DFT results

- CuAuAl (C2/m): r2SCAN reflectance (450 nm) 54 %, reflectance (550 nm) 67 %, reflectance (633 nm) 75 %, reflectance (650 nm) 76 %
- Ta2Co (I4/mcm), +2% biaxial strain in the (110) plane, other dimensions held: PBEsol (remark: doubtful: the average over energy may be far from the value at the Fermi level itself, and can even change the other way) density of states within about 0.2 eV of the Fermi level 0.890 states/eV per atom
- Ni-Ru-Ir-Al compound NiRu2IrAl4 (R-3m): r2SCAN states at the Fermi level per eV per atom of its element (Ni 3d) 0.16, states at the Fermi level per eV per atom of its element (Ru 4d) 0.29, states at the Fermi level per eV per atom of its element (Ir 5d) 0.14, states at the Fermi level per eV per atom of its element (Al 3p) 0.076
- thallium terbium selenide (TlTbSe2) (R-3m): HSE06 undoped Seebeck coefficient with scattering by density of states (900 K) 926 μV/K
- anti-CdCl2-type Y2C: Meep, on r2SCAN+D4 wire-grid extinction ratio at 248 nm 19.3 dB, wire-grid transmittance at 248 nm 45 %
- In3Ga5Se5S3 (P3m1), pressure: 0.5 GPa: r2SCAN+D3(BJ) mean electron mass 0.16 electron masses
- Ag-Ti-In compound Ag2TiIn (Fm-3m): r2SCAN energy of formation -0.02 eV per atom
- titanium tin oxide (TiSn2O4) (P42/mbc), O 1s XPS peak, reference: IrO2, in space group 136: r2SCAN binding energy from the valence band top 529.38 eV, binding energy shift -0.62 eV, initial state part of the shift -1.56 eV, screening part of the shift 0.94 eV
- silver copper fluoride (AgCuF6) (R-3): HISS mean electron mass 3.15 electron masses
- BaMg(TeO3)2 (R-3): r2SCAN energy of formation -1.74 eV per atom
- niobium carbide (Nb5C4) (I4/m): r2SCAN bulk modulus 253 GPa
- SiN1.333 glass, Sn dopant on a Si site (SnSi), average over sites: r2SCAN (remark: the same calculation in HSE06 failed its lab check in oxides; a learned potential made the glass) transition level above valence band (+1/0) -0.12 eV, transition level above valence band (0/-1) 2.03 eV, transition level above valence band (-1/-2) 1.81 eV, transition level above valence band (0/-2) 1.92 eV
- Sc6FeRu5 (Immm): r2SCAN net moment 0.00 μB per atom
- K4Tl4Al6Si6O24ClF (P23), temperature: 300: Boltzmann equation in PET-MAD, on a structure that the potential relaxed and DFT didn't share of the lattice thermal conductivity that is tunnelling between modes at 300 K by the Boltzmann equation in a learned potential 50.06 %, share of the heat-carrying phonons' scattering that is by four-phonon collisions at 300 K by the Boltzmann equation in a learned potential 9.3 %, free path beyond which half of the heat is carried at 300 K by the Boltzmann equation in a learned potential 2.3 nm, lattice thermal conductivity along a at 300 K by the Boltzmann equation in a learned potential 1.17 W/(m K), lattice thermal conductivity along b at 300 K by the Boltzmann equation in a learned potential 1.17 W/(m K), lattice thermal conductivity along c at 300 K by the Boltzmann equation in a learned potential 1.17 W/(m K)
- Bi2AsS2 (C2/m), Se on S's site, site 4i at 0.47 0 0.76, in the growth that favours it most: r2SCAN+rVV10 with HSE06 band edges formation energy with Fermi level at valence band top (charge 0) 0.03 eV
- CaMo3(BO3)4 (C2): r2SCAN+U other spins edge below the valence band top 1.54 eV, other spins edge above the conduction band bottom 1.25 eV